Simulation summary

| formula | symmetry | method | result |
|---|---|---|---|
| ZrMgSc | P4/nmm | DFT-r2SCAN | worst-axis ρ0λ 57.6 ×10⁻¹⁶ Ω m² |
| RhNiZr2 | Amm2 | DFT-r2SCAN | worst-axis ρ0λ 15.0 ×10⁻¹⁶ Ω m² |
| Zn4MgCa2Ge3 | P-4m2 | DFT-r2SCAN | worst-axis ρ0λ 118 ×10⁻¹⁶ Ω m² |
| Nb4MnC2S4 | P2/m | DFT-r2SCAN | worst-axis ρ0λ 109 ×10⁻¹⁶ Ω m² |
| AlAu6Ag12 | R-3 | DFT-r2SCAN | worst-axis ρ0λ 19.1 ×10⁻¹⁶ Ω m² |
| Ga8InZn6 | R-3 | DFT-r2SCAN | worst-axis ρ0λ 17.2 ×10⁻¹⁶ Ω m² |
| Y3ZrSb4 | P2/c | r²SCAN+rVV10 | worst-axis ρ0λ 29.0 ×10⁻¹⁶ Ω m² |
| YAgGa | P-6m2 | DFT-r2SCAN | worst-axis ρ0λ 29.4 ×10⁻¹⁶ Ω m² |
| Bi5La8Se | I-4 | r²SCAN+rVV10 | worst-axis ρ0λ 45.6 ×10⁻¹⁶ Ω m²; current spin polarization -11 % |
| Pt2LaCa2 | P21/m | DFT-r2SCAN | worst-axis ρ0λ 35.5 ×10⁻¹⁶ Ω m² |
| InFe2Ba3O9 | P-3m1 | r²SCAN+U | worst-axis ρ0λ 81.8 ×10⁻¹⁶ Ω m²; current spin polarization 98 % |
| Ni14GeAs | P4/mmm | DFT-r2SCAN | worst-axis ρ0λ 12.2 ×10⁻¹⁶ Ω m²; current spin polarization 38 % |
| ZnAgTi2 | P4mm | DFT-r2SCAN | worst-axis ρ0λ 17.0 ×10⁻¹⁶ Ω m² |
| ZnIrRhBa | R3m | DFT-r2SCAN | worst-axis ρ0λ 93.6 ×10⁻¹⁶ Ω m²; current spin polarization 21 % |
| Cr3Cu2GeS8 | R-3m | DFT-r2SCAN | worst-axis ρ0λ 167 ×10⁻¹⁶ Ω m² |
| SnGeSe3 | P-31m | r²SCAN+rVV10 | worst-axis ρ0λ 38.0 ×10⁻¹⁶ Ω m² |
| AuAgTe2S2 | P2/c | r²SCAN+rVV10 | worst-axis ρ0λ 509 ×10⁻¹⁶ Ω m² |
| AuIrTa | Imm2 | DFT-r2SCAN | worst-axis ρ0λ 45.7 ×10⁻¹⁶ Ω m² |
| Al16Co3Sc4 | P4/mmm | DFT-r2SCAN | worst-axis ρ0λ 68.2 ×10⁻¹⁶ Ω m² |
| MgSb3 | Pmm2 | r²SCAN+rVV10 | worst-axis ρ0λ 57.7 ×10⁻¹⁶ Ω m² |
| CeAmIn6 | P4/mmm | DFT-r2SCAN | worst-axis ρ0λ 23.4 ×10⁻¹⁶ Ω m² |
| InCu5Ba | I-4m2 | DFT-r2SCAN | worst-axis ρ0λ 18.7 ×10⁻¹⁶ Ω m² |
| AlGa3Mg4Ba2 | P-4m2 | DFT-r2SCAN | worst-axis ρ0λ 21.3 ×10⁻¹⁶ Ω m² |
| Ni2Er7Te2 | Imm2 | DFT-r2SCAN | worst-axis ρ0λ 99.4 ×10⁻¹⁶ Ω m²; current spin polarization 7 % |